C6H8AuN3 (No. 12) by r²SCAN + spin-orbit coupling -> magnitude of the valence-band spin splitting 0.00 meV, coefficient α of the SOC-induced valence-band spin splitting 0.00 eV Å, conduction-band spin splitting Δ$_c$ 0.00 meV, conduction band spin splitting parameter α$_c$ 0.00 eV Å
Ga$_2$Ni$_2$Mg (P$\bar{3}$m1) by r²SCAN -> average atomic basin volume of magnesium from Bader analysis 5.6 Å3, average atomic basin volume of nickel from Bader analysis 16.4 Å3, average atomic basin volume of gallium from Bader analysis 16.7 Å3
AlSrLiF$_6$ (P$\bar{3}$1c) by vdW-DF2 -> C33 96.1 GPa, C44 42.9 GPa, C66 31.1 GPa
SnAg$_2$Mg (P4/mmm) by r²SCAN -> Re ε$_r$ at 633 nm wavelength -1.6, Im(ε) at 633 nm 31
FeAl5 (P21/m), neutral Al vacancy (site 3 of 4), 36-atom cell by r²SCAN -> density of states within about 0.4 eV of the Fermi energy 0.360 states/eV per atom
WTe$_2$(001)/P(010) by r²SCAN+rVV10 (remark: this method failed a lab check: work of separation) -> interface separation energy 0.33 J/m2
TlFe(PO4)2 (C2/m) by r²SCAN+U -> energy above the convex hull 0.0 meV atom⁻¹, ρ$_{calc}$ 5.19 g/cc, formation enthalpy with spin-orbit coupling -2.029 eV atom⁻¹
InNi$_3$ (I4/mmm) by PET-OMat-S (machine-learned potential) -> incompressibility 156 GPa
Sm$_2$BaS$_4$ (Pnma), at 600 K by r²SCAN+rVV10 -> median mean free path of heat carriers 15 nm, median group velocity of heat-carrying phonons 2.2 km s⁻¹, median relaxation time of heat-carrying phonons 6.9 ps
SnPd$_2$Mg (Fm$\bar{3}$m) by r²SCAN -> wavenumber of the most intense Raman band 96 cm^-1
(10$\bar{1}$0)-oriented ZnV$_2$N surface (P6$_3$/mmc), 5.0 Å film by r²SCAN+rVV10 -> density of states within about 0.2 eV of the Fermi energy 0.817 states/eV per atom
BiNbSe2 (R-3m) by r²SCAN -> volume 24.6 Å3/atom
Co$_3$Y$_4$LiC$_4$ (Fmmm) by r²SCAN -> volume 15.7 Å3/atom
Zr$_2$S (Pnnm), at 300 K by r²SCAN -> median group velocity of heat-carrying phonons along the direction of lowest thermal conductivity 2.1 km s⁻¹, median phonon lifetime (heat-carrying modes, minimum-κ direction) 21 ps
Sn$_2$AgNiLa (P4/nmm) by r²SCAN -> ω$_p$ 4.39 eV, RMS Fermi velocity 6.39 ×10⁵ m/s, ρ$_{0λ}$ product 17.3 ×10⁻¹⁶ Ω m², plasma frequency along the direction where it is lowest 3.43 eV, highest plasma frequency ω$_p$ in any direction 4.80 eV, ρλ product along the best axis 14.5 ×10⁻¹⁶ Ω m²
DyCaCsCl$_6$ (P312) by r²SCAN+rVV10 -> electron density-of-states effective mass 7.3 m_0, effective conduction band density of states (300 K) 4.9e+20 cm^-3, splitting between the lowest and second-lowest conduction bands 0.00 eV, effective hole mass 7.2 m_0, density-of-states mass m$_d$* for holes 15 m_0, VB effective density of states at 300 K 1.4e+21 cm^-3
IrRu$_7$O$_{16}$ (Immm) by r²SCAN -> volume 10.5 Å3/atom
Cu2SeS3 (Pm) by r²SCAN -> Cu 3d partial density of states at the Fermi level per eV per Cu atom 0.38, Se 4p partial density of states at the Fermi level per eV per Se atom 0.48, S 3p partial density of states at the Fermi level per eV per S atom 0.41
IrCaNaH$_6$ (P4/nmm), +0.8% biaxial strain in the (001) plane by HSE06 (remark: doubtful) -> m$_h$* (harmonic average over directions) 3.431 m_0
Ti6NbMo2Ni3 (Cmmm) by LDA -> density of states within about 0.4 eV of the Fermi energy 1.037 states/eV per atom
monoclinic HfO$_2$, complex of a Ca-on-Hf substitution and a F interstitial defect by HSE06 (remark: Ca_Hf–F_i(-1) can rearrange into a lower defect; the host may rearrange around Ca_Hf–F_i(-1); Ca_Hf–F_i can rearrange into a lower defect) -> trap level E$_t$ − E$_v$ (−/3−) 2.12 eV, trap depth E$_c$ − E$_t$ (−/3−) 3.56 eV
NaCuS (P63/mmc) by vdW-DF-cx -> frequency of the lowest Γ-point optical mode (negative values denote imaginary frequencies) 75.33 cm^-1
Pt$_2$Ni$_6$Sb (P$\bar{1}$) by r²SCAN -> product of resistivity and electron mean free path along the least favourable axis 12.5 ×10⁻¹⁶ Ω m², degree of spin polarization of the current 36 %
wurtzite GaN (P6$_3$mc), complex of a Be-on-Ga substitution and a N vacancy by HSE06 -> association energy (> 0 is attractive) for (Be$_{Ga}$–V$_{N}$) (q = +2) formed from Be$_{Ga}$ (q = -1) + V$_{N}$ (q = +3) 2.39 eV, association energy (> 0 is attractive) for (Be$_{Ga}$–V$_{N}$) (q = 0) formed from Be$_{Ga}$ (q = -1) + V$_{N}$ (q = +1) 1.25 eV
AlSbSSe$_3$ (P1) by HISS+SOC -> conduction-band effective mass 0.67 m_0
(010)-oriented Al$_2$In$_3$N$_2$P$_3$ surface (Imm2), 7.7 Å film by HSE06 -> γ$_{surf}$ 0.92 J/m2
ScZrTi2Sb2 (I4mm) by r²SCAN -> d$_{NN}$(Ti–Ti) 2.85 angstrom, closest Ti–Sb contact distance 2.87 angstrom, closest Sc–Sb contact distance 2.92 angstrom, closest Zr–Sb contact distance 2.92 angstrom
Ac$_2$NdK$_3$Se$_6$ (C2/m) by r²SCAN+rVV10 -> energy spacing of the two uppermost valence bands 0.00 eV
Ga$_4$Pd$_5$Y$_2$ (Fmmm) by r²SCAN -> yttrium electric field gradient (V$_{zz}$) 3.19 ×10²¹ V/m², EFG asymmetry parameter η at the Y site 0.79, gallium electric field gradient (V$_{zz}$) -8.87 ×10²¹ V/m², EFG asymmetry parameter η at the Ga site 0.47, modulus of the gallium nuclear quadrupole coupling e²Qq/h 36.7 MHz, max. NQR freq. (Ga) 19.0 MHz
InNiIO$_6$ (P4$_2$nm) by HSE06 -> theoretical VBM–CBM gap 2.54 eV
Sr2YOsO6 (P21/c), at 300 K by r²SCAN -> force from third-order IFCs as % of that from second-order IFCs at classical thermal displacements 15, 100 × τ$_{4ph}$⁻¹/τ$_{total}$⁻¹ for heat-carrying modes 10, wave-like tunneling share of κ$_L$ in percent 10
RbTbS$_2$(10$\bar{1}$4) on As$_2$Se$_3$(010) by r²SCAN+rVV10 with HSE06 band edges (remark: 4f levels left out) -> VBM of RbTbS$_2$ relative to As$_2$Se$_3$ 0.10 eV, CBM of RbTbS$_2$ relative to As$_2$Se$_3$ 1.26 eV